DFT results

Calculations on SrAl2Si2 in P-3m1 with r2SCAN+SOC (remark: The undoped crystal's own electrons and holes change the coefficient by 10 μV/K or more up to 10²⁰ per cm³ at 300 K, up to 10²⁰ at 600 K and up to 10²¹ at 900 K, and the second set's often at heavier doping and lower temperature too. Those values, of which some even have their sign reversed, hang on the overlap, and on giving electrons and holes the same relaxation time. r2SCAN can close a real gap. HSE06 gives these bands no gap) yield an intrinsic carrier concentration at 300 K of 1.5e+20 cm^-3, an intrinsic carrier concentration at 600 K of 1.8e+20 cm^-3 and an intrinsic carrier concentration at 900 K of 2.4e+20 cm^-3.
With HSE06+SOC, we obtain for LiBaGe2 in Pnma an intrinsic carrier concentration at 300 K of 2.1e+21 cm^-3, an intrinsic carrier concentration at 600 K of 2.1e+21 cm^-3 and an intrinsic carrier concentration at 900 K of 2.2e+21 cm^-3.
With r2SCAN+SOC, we obtain for Ag₂HgGeTe₂Se₂ in Fmm2, #42 (remark: The undoped crystal's own electrons and holes change the coefficient by 10 μV/K or more up to 10¹⁹ per cm³ at 300 K, up to 10²⁰ at 600 K and up to 10²⁰ at 900 K, and the second set's often at heavier doping and lower temperature too. Those values, of which some even have their sign reversed, hang on the overlap, and on giving electrons and holes the same relaxation time. r2SCAN can close a real gap. HSE06 gives these bands a gap of 0.20 eV) an intrinsic carrier concentration at 300 K of 3.2e+18 cm^-3, an intrinsic carrier concentration at 600 K of 1.5e+19 cm^-3 and an intrinsic carrier concentration at 900 K of 4e+19 cm^-3.
Calculations on Ag2HgSnSe2S2 in C2 with r2SCAN+SOC (remark: The undoped crystal's own electrons and holes change the coefficient by 10 μV/K or more up to 10¹⁸ per cm³ at 300 K, up to 10¹⁹ at 600 K and up to 10²⁰ at 900 K, and the second set's often at heavier doping and lower temperature too. Those values, of which some even have their sign reversed, hang on the gap, and on giving electrons and holes the same relaxation time. r2SCAN usually makes a gap too narrow. HSE06 gives these bands a gap of 0.74 eV) yield an intrinsic carrier concentration at 300 K of 7.4e+16 cm^-3, an intrinsic carrier concentration at 600 K of 1.9e+18 cm^-3 and an intrinsic carrier concentration at 900 K of 8e+18 cm^-3.
Calculations on AgAsSeO₆ in P312, #149 with r2SCAN+SOC (remark: The undoped crystal's own electrons and holes change the coefficient by 10 μV/K or more up to 10¹⁸ per cm³ at 600 K and up to 10¹⁹ at 900 K, and the second set's often at heavier doping and lower temperature too. Those values, of which some even have their sign reversed, hang on the gap, and on giving electrons and holes the same relaxation time. r2SCAN usually makes a gap too narrow. HSE06 gives these bands a gap of 1.97 eV) yield an intrinsic carrier concentration at 600 K of 1.5e+17 cm^-3 and an intrinsic carrier concentration at 900 K of 2.9e+18 cm^-3.
Calculations on SrSc₂S₄ in Pnma, #62 with r2SCAN+SOC yield an intrinsic carrier concentration at 900 K of 2.4e+15 cm^-3.
Calculations on BaRh₂Si₉ in C2/c, #15 with HSE06+SOC yield an intrinsic carrier concentration at 300 K of 3.7e+16 cm^-3, an intrinsic carrier concentration at 600 K of 3.5e+18 cm^-3 and an intrinsic carrier concentration at 900 K of 2.1e+19 cm^-3.
Calculations on CdZn4Se5 in R3m with HSE06+SOC yield an intrinsic carrier concentration at 900 K of 2.7e+14 cm^-3.
Calculations on monoclinic disilver telluride with HSE06+SOC yield an intrinsic carrier concentration at 300 K of 2.3e+18 cm^-3, an intrinsic carrier concentration at 600 K of 8.7e+18 cm^-3 and an intrinsic carrier concentration at 900 K of 1.9e+19 cm^-3.
With HSE06+SOC, we obtain for Cd₂Si₂AsP₃ in C2, #5 an intrinsic carrier concentration at 900 K of 3.2e+14 cm^-3.
With r2SCAN+SOC, we obtain for chromium diphosphide in C2/m, #12 (remark: The undoped crystal's own electrons and holes change the coefficient by 10 μV/K or more up to 10²¹ per cm³ at 300 K, up to 10²¹ at 600 K and up to 10²¹ at 900 K, and the second set's often at heavier doping and lower temperature too. Those values hang on the overlap, and on giving electrons and holes the same relaxation time. r2SCAN can close a real gap. HSE06 gives these bands no gap) an intrinsic carrier concentration at 300 K of 1.6e+21 cm^-3, an intrinsic carrier concentration at 600 K of 1.7e+21 cm^-3 and an intrinsic carrier concentration at 900 K of 1.8e+21 cm^-3.
Calculations on HgCdTeS in R3m with r2SCAN+SOC (remark: The undoped crystal's own electrons and holes change the coefficient by 10 μV/K or more up to 10¹⁹ per cm³ at 300 K, up to 10¹⁹ at 600 K and up to 10²⁰ at 900 K, and the second set's often at heavier doping and lower temperature too. Those values, of which some even have their sign reversed, hang on the gap, and on giving electrons and holes the same relaxation time. r2SCAN can close a real gap. HSE06 gives these bands a gap of 0.04 eV) yield an intrinsic carrier concentration at 300 K of 2.6e+18 cm^-3, an intrinsic carrier concentration at 600 K of 9.7e+18 cm^-3 and an intrinsic carrier concentration at 900 K of 2e+19 cm^-3.
Calculations on KBa₄Sb₃O in I4/mcm, #140 with HSE06+SOC yield an intrinsic carrier concentration at 900 K of 3.7e+16 cm^-3.
Calculations on Sr₂C₃ in Fdd2, #43 with r2SCAN+SOC (remark: The undoped crystal's own electrons and holes change the coefficient by 10 μV/K or more up to 10¹⁸ per cm³ at 900 K, and the second set's often at heavier doping and lower temperature too. Those values hang on the gap, and on giving electrons and holes the same relaxation time. r2SCAN usually makes a gap too narrow. HSE06 gives these bands a gap of 1.70 eV) yield an intrinsic carrier concentration at 900 K of 1e+17 cm^-3.
Calculations on RuIn₃ in P4₂/mnm, #136 with r2SCAN+SOC (remark: The undoped crystal's own electrons and holes change the coefficient by 10 μV/K or more up to 10¹⁹ per cm³ at 600 K and up to 10²⁰ at 900 K, and the second set's often at heavier doping and lower temperature too. Those values hang on the gap, and on giving electrons and holes the same relaxation time. HSE06 gives these bands a gap of 0.56 eV) yield an intrinsic carrier concentration at 300 K of 2.5e+16 cm^-3, an intrinsic carrier concentration at 600 K of 4.7e+18 cm^-3 and an intrinsic carrier concentration at 900 K of 3.9e+19 cm^-3.
With r2SCAN+SOC, we obtain for Ag₂AlBO₄ in I-4, #82 (remark: The undoped crystal's own electrons and holes change the coefficient by 10 μV/K or more up to 10¹⁸ per cm³ at 900 K, and the second set's often at heavier doping and lower temperature too. Those values hang on the gap, and on giving electrons and holes the same relaxation time. r2SCAN usually makes a gap too narrow. HSE06 gives these bands a gap of 2.44 eV; The holes are so heavy that they may hop rather than move in bands, which the calculation assumes) an intrinsic carrier concentration at 900 K of 1.2e+17 cm^-3.